Computed values

1. inverse perovskite La<sub>3</sub>InN: DFT (PBE) volume of the conventional unit cell (Z = 1) 135.7 Å³
2. AgCu<sub>5</sub> (No. 123): SevenNet-0 (machine-learned potential) cell volume V 77.17 Å³, number of formula units Z 1
3. ZrO2 (P42/nmc): DFT (PBE) unit-cell volume 69.28 Å³, number of formula units Z 2, volume per atom 11.55 Å³
4. Hf2Pd2In (P4/mbm): DFT (r2SCAN) cell volume (10 atoms) 189.4 Å³
5. CrTi<sub>3</sub>V<sub>2</sub>(PO<sub>4</sub>)<sub>6</sub> (No. 146): r2SCAN+U volume of the unit cell (hexagonal axes, Z = 3) 1315 Å³
6. Cd<sub>8</sub>S<sub>5</sub>Se<sub>3</sub> (No. 6): DFT-LDA volume of the conventional unit cell 403.7 Å³, number of formula units Z 1
7. In<sub>2</sub>GeSiO<sub>6</sub> (No. 5): hybrid DFT (HSE06) unit cell volume 534.4 Å³, number of atoms in the cell 40, volume per atom 13.36 Å³
8. Ti2GaS (R3m): HSEsol volume of the unit cell (hexagonal axes) 185.9 Å³, number of formula units Z 3
9. PdFe (No. 221): EAM (force field) (remark: not the ground state) unit cell volume 26.29 Å³, number of atoms in the cell 2
10. Sc3YAlN5 (I4mm): hybrid DFT (HSE06) conventional cell volume 230.9 Å³, number of atoms in the cell 20
11. La2MnNiO6 (Fm-3m): DFT (r2SCAN) volume of the conventional unit cell 456.0 Å³, number of formula units Z 4, volume per atom 11.40 Å³
12. Ge2InSbSe5 (R3m): DFT-LDA volume of the conventional unit cell (hexagonal axes) 638.2 Å³, number of atoms in the cell 27
13. YAlGe (Cmcm): DFT (r2SCAN) volume of the unit cell 243.2 Å³, number of formula units Z 4
14. LiCa<sub>2</sub>Zn<sub>2</sub>P<sub>3</sub> (No. 194): hybrid DFT (HSE06) unit cell volume (16 atoms) 307.8 Å³
15. thortveitite-type In<sub>2</sub>Si<sub>2</sub>O<sub>7</sub>: DFT (r2SCAN) unit-cell volume (22 atoms) 264.7 Å³
16. RuSi (No. 216): PET-OMAD-S (machine-learned potential) conventional cell volume (8 atoms) 145.1 Å³
17. CsTlHgSe<sub>2</sub> (No. 26): r2SCAN+rVV10 unit cell volume (Z = 2) 329.9 Å³, volume per atom 32.99 Å³
18. CuNi<sub>3</sub>Au<sub>3</sub>In<sub>3</sub> (No. 156): DFT (PBEsol) volume of the conventional unit cell 165.3 Å³, number of formula units Z 1
19. Ga<sub>5</sub>N<sub>4</sub>Sb (No. 119): PET-OMAD-S (machine-learned potential) unit cell volume 286.0 Å³, number of formula units Z 2
20. CsRb<sub>2</sub>Au<sub>3</sub>SbAs (No. 8): PET-MAD-S 1.6 (machine-learned potential) cell volume 524.9 Å³, number of atoms in the cell 16, volume per atom 32.80 Å³
21. Sr<sub>2</sub>CaCl<sub>6</sub> (No. 139): PET-MAD-S 1.6 (machine-learned potential) unit cell volume 523.4 Å³, number of atoms in the cell 18
22. Hf<sub>4</sub>Nb<sub>2</sub>Sn<sub>3</sub>C<sub>3</sub> (No. 15): DFT (r2SCAN) unit-cell volume (48 atoms) 802.1 Å³
23. CaHN (No. 40): SOGGA unit cell volume (Z = 4) 128.5 Å³
24. V<sub>2</sub>S (No. 129): r2SCAN+D3(BJ) cell volume (Z = 2) 82.71 Å³, volume per atom 13.79 Å³
25. ScGa<sub>2</sub>AlO<sub>6</sub> (No. 146): DFT (PBE) cell volume V (hexagonal axes, 30 atoms) 306.5 Å³
26. Be<sub>2</sub>MgHgSe<sub>4</sub> (No. 82): WC unit cell volume 345.0 Å³, number of formula units Z 2, volume per atom 21.56 Å³
27. CdHg<sub>4</sub>SeTe<sub>4</sub> (No. 44): DFT (PBEsol) volume of the conventional unit cell (20 atoms) 667.9 Å³
28. LiAlO<sub>2</sub> (No. 122): MACE-MPA-0 (machine-learned potential) volume of the conventional unit cell 168.6 Å³, number of atoms in the cell 16, volume per atom 10.54 Å³
29. hexagonal diamond Si (No. 194): PET-OMat-S (machine-learned potential) unit-cell volume 81.68 Å³, number of atoms in the cell 4, volume per atom 20.42 Å³
30. antiperovskite Sc3InN (Pm-3m): MS2 conventional cell volume (5 atoms) 88.95 Å³
31. TiGeBAsO<sub>8</sub> (No. 144): hybrid DFT (HSE06) volume of the conventional unit cell 468.4 Å³, number of atoms in the cell 36
32. Fe<sub>5</sub>Pt<sub>3</sub> (No. 65): DFT (r2SCAN) volume of the conventional unit cell 217.1 Å³, number of formula units Z 2